compound; symmetry; functional; result
Cu1 Nb1 Ti1; P4/nmm; r²SCAN; "unit-cell volume 92.64 Å³; number of formula units Z 2"
B2 Ga1 In1 N4; I-42m; r²SCAN; "unit-cell volume 147.6 Å³; number of formula units Z 2"
Ga7C; C2/m; r²SCAN; "unit-cell volume 1741 Å³; number of atoms in the cell 96; volume per atom 18.14 Å³"
Bi12 O20 Ru1; I23; r²SCAN; "unit-cell volume (66 atoms) 1072 Å³; volume per atom 16.24 Å³"
Cs1 Ge1 Sb1; P3m1; PET-MAD-S 1.6+D3(BJ) (machine-learned potential); unit-cell volume (3 atoms) 106.2 Å³
Li3PO4; I-42m; r²SCAN; unit-cell volume (16 atoms) 151.8 Å³
ordered CoPt4Zn0.5Cd0.5; I4/mmm; MACE-MPA-0 (machine-learned potential); "unit-cell volume 360.8 Å³; number of atoms in the cell 24"
Ba1 H4 Ni1; Cmcm; r²SCAN; unit-cell volume (Z = 4) 275.0 Å³
ordered Sn0.25Ge0.75S; Pmmm; r²SCAN; "unit-cell volume 166.8 Å³; number of atoms in the cell 8; volume per atom 20.85 Å³"
AlB2-type HfB2; -; SCAN; unit-cell volume (Z = 1) 29.34 Å³
Au1 Ir1 Ti4; P4/mmm; r²SCAN; unit-cell volume (6 atoms) 96.97 Å³
Al2 Lu1 O6 Sc1; Pmn2_1; HSE; unit-cell volume (Z = 2) 192.0 Å³
Fr2AgGa3F12; R-3m; r²SCAN; "unit-cell volume (hexagonal axes, 54 atoms) 877.5 Å³; volume per atom 16.25 Å³"
Ba2 S4 Ti1; P2_1/c; r2SCAN+rVV10; "unit-cell volume 770.3 Å³; number of atoms in the cell 28"
MgZr2H6; P-3m1; r²SCAN; "unit-cell volume 162.4 Å³; number of atoms in the cell 18; volume per atom 9.020 Å³"
Co1 Nb1 Ni1 Ru1; Pmmm; GGA-PBEsol; "unit-cell volume 50.46 Å³; number of atoms in the cell 4"
WMn2P12; C2/c; GGA-PBE; "unit-cell volume (60 atoms) 872.4 Å³; volume per atom 14.54 Å³"
Ni2 Si2 Zr1; I4/mmm; r²SCAN; "unit-cell volume 135.6 Å³; number of atoms in the cell 10"
rock salt BaS; Fm-3m; DFT-LDA; unit-cell volume (8 atoms) 248.3 Å³
C4H4ClNOS; P21/c; r2SCAN+rVV10; "unit-cell volume 587.0 Å³; number of atoms in the cell 48; volume per atom 12.23 Å³"
ordered ZnSe0.4Te0.6; R3m; PET-OMat-S (machine-learned potential); unit-cell volume (hexagonal axes, 30 atoms) 815.3 Å³
Ca2InSbN; P4/mmm; r²SCAN; "unit-cell volume 111.0 Å³; number of atoms in the cell 5"
F4 In1 Ti1; P-43m; GGA-PBEsol; "unit-cell volume 130.9 Å³; number of formula units Z 1"
CsRbInBiI6; F-43m; GGA-PBEsol; "unit-cell volume (Z = 4) 1891 Å³; volume per atom 47.28 Å³"
Hf2 N4 Ti1 Zr1; P2/m; r²SCAN; "unit-cell volume 90.16 Å³; number of formula units Z 1; volume per atom 11.27 Å³"
ordered LaTa0.5Nb0.5Se4; C2; BEEF-vdW; unit-cell volume (24 atoms) 660.1 Å³
BaSrCu4O4; I-4m2; PBEsol+U; "unit-cell volume 307.1 Å³; number of formula units Z 2"
Co1 Ru1 Sc2; P4/mmm; PET-OMat-S (machine-learned potential); "unit-cell volume 63.63 Å³; number of atoms in the cell 4; volume per atom 15.91 Å³"
Al6P5As; C222; r²SCAN; "unit-cell volume 500.6 Å³; number of atoms in the cell 24"
Mo2 Ru1 Si1; Immm; r²SCAN; unit-cell volume (Z = 2) 112.3 Å³
Pb1 Se1 Te2 Zn2; Cm; r²SCAN; unit-cell volume (Z = 4) 739.4 Å³
Al1 N2 Sc1; P4/mmm; GGA-PBE; "unit-cell volume 40.82 Å³; number of formula units Z 1"